Ti4C3O in Cmmm was studied in r²SCAN, where its energy above the hull (EAH) equals 6 meV per atom, its atomization energy per atom equals 7.05 eV atom⁻¹, its density of states at the Fermi energy equals 0.29 per eV per atom, its Sommerfeld constant without mass enhancement equals 5.52 mJ/(mol K²) and its crystal density equals 5.05 g/cm^3.

Within PBEsol+DMFT, a (11-20) thin film of RuCu (around 8 Å in thickness) is found to have an electronic heat capacity coefficient of 8.158 mJ/(mol K²).

Within r²SCAN, Sc3CoIr2 in P-3m1 is found to have an energy above the hull (EAH) of 0.0 meV per atom, an atomization energy per atom of 6.06 eV atom⁻¹, a density of states at the Fermi energy of 0.27 per eV per atom, a Sommerfeld constant without mass enhancement of 3.78 mJ/(mol K²), a crystal density of 9.81 g/cm^3 and a ΔH_f (incl. SOC) of -0.875 eV atom⁻¹.

Within r²SCAN, La3Cu4Si4 in Immm is found to have an energy above the hull (EAH) of 93 meV per atom, an atomization energy per atom of 4.75 eV atom⁻¹, a density of states at the Fermi energy of 0.29 per eV per atom, a Sommerfeld constant without mass enhancement of 7.5 mJ/(mol K²) and a crystal density of 6.18 g/cm^3.

Within r²SCAN, Mg4NiSn in Immm is found to have an energy above the hull (EAH) of 41 meV per atom, an atomization energy per atom of 2.61 eV atom⁻¹, a density of states at the Fermi energy of 0.24 per eV per atom, a Sommerfeld constant without mass enhancement of 3.42 mJ/(mol K²), a crystal density of 3.73 g/cm^3 and a ΔH_f (incl. SOC) of -0.150 eV atom⁻¹.

Within first-order quasi-harmonic phonons in HSE06 (with r2SCAN's k-mesh correction), LaNi2P2 in I4/mmm is found to have a mean linear thermal expansivity α_V/3 at 300 K from HSE06 of 13.7 ppm/K, a mean linear thermal expansion coefficient from 300 to 1000 K calculated with HSE06 of 14.5 ppm/K, a thermodynamic Grüneisen parameter at 300 K calculated with the HSE06 hybrid functional of 2.229, a HSE06 thermal pressure coefficient at 300 K of 5.64 MPa/K, a K_R (300 K, HSE06) of 131.7 GPa and an isobaric molar heat capacity at 300 K using the HSE06 hybrid functional of 119.0 J/(mol K).

PtNi3Al4 in Im-3m was studied in PBEsol+DMFT, where its electronic heat capacity coefficient equals 7.816 mJ/(mol K²).

NbAu2 in I4/mmm was studied in PBEsol+DMFT, where its electronic heat capacity coefficient equals 5.013 mJ/(mol K²).

NiPSe in P3m1 was studied in PBEsol+DMFT, where its electronic heat capacity coefficient equals 2.829 mJ/(mol K²).

W4B3 in C2/m was studied in r²SCAN, where its energy above the hull (EAH) equals 106 meV per atom, its atomization energy per atom equals 7.43 eV atom⁻¹, its density of states at the Fermi energy equals 0.45 per eV per atom, its Sommerfeld constant without mass enhancement equals 7.42 mJ/(mol K²), its crystal density equals 15.84 g/cm^3 and its ΔH_f (incl. SOC) equals -0.206 eV atom⁻¹.

Within r²SCAN, NaIn4F12 in I4/mmm is found to have an energy above the hull (EAH) of 55 meV per atom, an atomization energy per atom of 3.98 eV atom⁻¹, a density of states at the Fermi energy of 0.07 per eV per atom, a Sommerfeld constant without mass enhancement of 2.9 mJ/(mol K²) and a crystal density of 4.32 g/cm^3.

A15 Cr3Pt was studied in PBEsol+DMFT, where its electronic heat capacity coefficient equals 23.544 mJ/(mol K²).